Calculated properties

| Formula | Space group | Method | Result |
|---|---|---|---|
| LuFeTeO6 | P-31c | r2SCAN+U | basal-plane hole effective mass 7.5 mₑ; effective hole mass along the crystallographic c axis 28 mₑ |
| alpha-rhodium sesquioxide | - | DFT-r2SCAN | basal-plane hole effective mass 5.5 mₑ; effective hole mass along the crystallographic c axis 1.6 mₑ |
| KCuScCl6 | C2 | r2SCAN+rVV10 | hole effective mass m_h* at 7° to the [10−1] axis 5.1 mₑ; m_h* along b 34 mₑ |
| Li2TlBr3 | P-4m2 | r2SCAN+rVV10 | basal-plane hole effective mass 1.1 mₑ; effective hole mass along the crystallographic c axis 3.7 mₑ |
| Li5ThP3 | Cmcm | DFT-r2SCAN | hole effective mass along the a axis 0.19 mₑ; effective hole mass along the crystallographic c axis 0.70 mₑ; m_h* along b 12 mₑ |
| KAsSeO6 | P312 | DFT-r2SCAN | basal-plane hole effective mass 7.8 mₑ |
| TlAu(IO3)4 | C2 | DFT-r2SCAN | hole effective mass m_h* at 6° to the [101] axis 1.1 mₑ; hole effective mass m_h* at 22° to the [10−1] axis 2.2 mₑ; m_h* along b 7.4 mₑ |
| L-antimony(III) oxyfluoride | Pnma | r2SCAN+rVV10 | m_h* along b 0.70 mₑ; effective hole mass along the crystallographic c axis 0.86 mₑ; hole effective mass along the a axis 5.7 mₑ |
| LiPaNS | R-3m | DFT-r2SCAN | basal-plane hole effective mass 7.1 mₑ; effective hole mass along the crystallographic c axis 23 mₑ |
| Ca3SiO4Cl2 | P2_1/c | DFT-r2SCAN | effective hole mass along the crystallographic c axis 1.3 mₑ; m_h* along b 4.7 mₑ |
| Sr2Sn | Pnma | DFT-r2SCAN | hole effective mass along the a axis 0.20 mₑ; m_h* along b 1.8 mₑ; effective hole mass along the crystallographic c axis 2.2 mₑ |
| La4Ga6O15 | Ima2 | DFT-r2SCAN | hole effective mass along the a axis 7.4 mₑ; m_h* along b 16 mₑ; effective hole mass along the crystallographic c axis 26 mₑ |
| Sr6AsP2N | P2_1/c | r2SCAN+rVV10 | m_h* (⊥ ab plane) 1.7 mₑ; m_h* along b 2.4 mₑ; hole effective mass along the a axis 3.2 mₑ |
| KPaV2O8 | P-3m1 | DFT-r2SCAN | basal-plane hole effective mass 2.1 mₑ; effective hole mass along the crystallographic c axis 3.9 mₑ |
| K2NiCr2Se6 | C2/m | DFT-r2SCAN | m_h* along b 0.50 mₑ; hole effective mass along the a axis 0.85 mₑ; m_h* (⊥ ab plane) 24 mₑ |
| Rb2PuS3 | C2/m | r2SCAN+rVV10 | m_h* along b 4.8 mₑ; hole effective mass at 2 degrees from the crystallographic a direction 6.4 mₑ; hole effective mass at 2 degrees from the direction perpendicular to the ab plane 15 mₑ |
| K2Tl2HgBr6 | C2/m | r2SCAN+rVV10 | hole effective mass m_h* at 5° to the [101] axis 0.67 mₑ; m_h* along b 1.9 mₑ; hole effective mass m_h* at 3° to the [10−1] axis 4.3 mₑ |
| C14H18O2 | P-1 | r2SCAN+rVV10 | hole effective mass m_h* at 18° from the b* axis 3.1 mₑ; hole effective mass at 10 degrees from the crystallographic a direction 3.9 mₑ |
| Tl2TiSb2Se6 | C2/m | r2SCAN+rVV10 | hole effective mass at 6 degrees from the crystallographic a direction 0.11 mₑ; m_h* along b 0.30 mₑ; hole effective mass at 6 degrees from the direction perpendicular to the ab plane 0.54 mₑ |
| La2InSbO7 | Imma | DFT-r2SCAN | hole effective mass along the a axis 0.68 mₑ; m_h* along b 1.6 mₑ; effective hole mass along the crystallographic c axis 3.2 mₑ |
| BiInSnBr6 | P-31c | r2SCAN+rVV10 | basal-plane hole effective mass 0.56 mₑ; effective hole mass along the crystallographic c axis 0.41 mₑ |
| Au2Al2Se3S | C2 | DFT-r2SCAN | hole effective mass at 2 degrees from the crystallographic a direction 0.70 mₑ; hole effective mass at 2 degrees from the direction perpendicular to the ab plane 3.0 mₑ; m_h* along b 3.4 mₑ |
| Al4SnSe7 | Pc | r2SCAN+rVV10 | hole effective mass along the a axis 2.0 mₑ; m_h* along b 2.6 mₑ; m_h* (⊥ ab plane) 2.9 mₑ |
| CsRbZnF5 | Pmmm | DFT-r2SCAN | hole effective mass along the a axis 0.84 mₑ; m_h* along b 20 mₑ |